DFT results

r²SCAN run on SnNb2Ta (space group P-4m2, no. 115) finished: average volume per atom = 19 Å3/atom
GGA-PBEsol run on Ni4PtPd2Mn (space group P4/mmm, no. 123) finished: average volume per atom = 12 Å3/atom
r2SCAN+rVV10 run on C14H14BrNO4 (space group P21, no. 4) finished: average volume per atom = 10 Å3/atom
GGA-PBEsol run on Zn4MgSe2Te3 (space group R3m, no. 160), +1% uniaxial strain along [1-100] finished: average volume per atom = 27 Å3/atom